ullmannite-type IrSbSe in P2_13, cubic, fluorine dopant on a selenium site, Δμ at the growth limit of lowest defect ΔHf
functional: r2SCAN with HSE06 band edges
remark: further charges may be stable
formation energy ΔEf with the Fermi level at the center of the bandgap: 1.90 eV

SnGa3NaP4 in P3m1, trigonal, temperature: 300
functional: r2SCAN+rVV10
lattice thermal conductivity along the most conductive direction at 300 K (BTE, r2SCAN): 12.17 W/(m K)
isotopically pure average lattice thermal conductivity at 300 K (r2SCAN, BTE): 9.18 W/(m K)
four-phonon (4ph) share of scattering among the phonons responsible for heat transport at 300 K from the Peierls–Boltzmann equation in r2SCAN: 14.3 %
MFP below which phonons contribute 50% of κ_lat at 300 K (r²SCAN, BTE): 40.1 nm
BTE-calculated LTC along the a axis at 300 K using r2SCAN: 12.17 W/(m K)
κL along b at 300 K (r2SCAN, phonon BTE): 12.17 W/(m K)